DFT-r2SCAN predicts that LiTa2N3 [P3112] has a unit cell volume (18 atoms) of 178.2 Å³ and a volume per atom of 9.900 Å³.
DFT-r2SCAN gives tetragonal Ga5 Ir4 Rh1 [No. 123] a unit cell volume of 137.9 Å³, a number of atoms in the cell of 10 and a volume per atom of 13.79 Å³.